Computed values

r2SCAN+rVV10 with HSE06 band edges gives Mg_Ga in rhombohedral Ga4AlSb5 [R3m, rhombohedral] (3a site at (0, 0, 0.2)) a (0/−) CTL above the VBM of 0.02 eV and a (0/−) CTL below the CBM of 0.94 eV. HSE06 predicts that V_O-F_O in orthorhombic hafnia [Pca21, orthorhombic] has a (3+/2+) CTL above the VBM of 3.61 eV, a (3+/2+) CTL below the CBM of 2.47 eV, a (2+/+) CTL above the VBM of 3.74 eV, a (2+/+) CTL below the CBM of 2.35 eV, a (+/0) CTL above the VBM of 5.08 eV and a (+/0) CTL below the CBM of 1.01 eV. r2SCAN with HSE06 band edges predicts that B on C's site in MgB2C2 [Cmce] (site 8f at 0 0.08 0.77) (remark: further charges may be stable) has a (0/−) CTL above the VBM of 0.74 eV and a (0/−) CTL below the CBM of 1.15 eV. r2SCAN+rVV10 with HSE06 band edges gives Tm on Ba's site in Ba2SiSe4 [P21/m] (site 2e at 0.21 0.25 0.04) (remark: 4f levels left out) a (−/3−) CTL above the VBM of 2.80 eV and a (−/3−) CTL below the CBM of 0.45 eV. r2SCAN with HSE06 band edges predicts that Pt_Zr in cubic Ba2PtZrO6 [Fm-3m, cubic] (remark: further charges may be stable) has a (+/0) CTL above the VBM of 0.93 eV, a (+/0) CTL below the CBM of 2.38 eV, a (0/−) CTL above the VBM of 1.99 eV, a (0/−) CTL below the CBM of 1.32 eV, a (−/2−) CTL above the VBM of 2.06 eV and a (−/2−) CTL below the CBM of 1.25 eV. PBE0 predicts that H_i-N_O in orthorhombic disilicon dinitride oxide [Cmc21, orthorhombic] has a (+/0) CTL above the VBM of 0.40 eV and a (0/2−) CTL above the VBM of 5.91 eV. r2SCAN with HSE06 band edges predicts that Y_Ca in monoclinic calcium dihydrogen diphosphate [C2/c, monoclinic] (remark: further charges may be stable) has a (+/−) CTL above the VBM of 5.43 eV and a (+/−) CTL below the CBM of 2.27 eV. HSE06 predicts that interstitial H in Sc2O2S [P63/mmc] has a (+/−) CTL above the VBM of 1.85 eV and a (+/−) CTL below the CBM of 1.33 eV. HSE06 predicts that O vacancy in MgP2O6 [C2/c] (site 8f at 0.03 0.38 0.4) (remark: further charges may be stable) has a (2+/+) CTL above the VBM of 1.46 eV, a (2+/+) CTL below the CBM of 6.28 eV, a (+/0) CTL above the VBM of 1.93 eV and a (+/0) CTL below the CBM of 5.81 eV. HSE06 gives Mg on Ga's site in GaAl2P3 [Cc] a (0/−) CTL above the VBM of 0.08 eV and a (0/−) CTL below the CBM of 2.21 eV. HSE06 gives V_Al in monoclinic Ag2Al2TeS3 [C2, monoclinic] (remark: further charges may be stable) a (3+/2+) CTL above the VBM of 0.19 eV, a (3+/2+) CTL below the CBM of 2.41 eV, a (2+/+) CTL above the VBM of 0.23 eV and a (2+/+) CTL below the CBM of 2.37 eV. HSE06 gives N_O in cubic Ca6HfO8 [Fm-3m, cubic] (Wyckoff position 24e at (0.22, 0, 0)) a (0/−) CTL above the VBM of 2.42 eV and a (0/−) CTL below the CBM of 3.43 eV.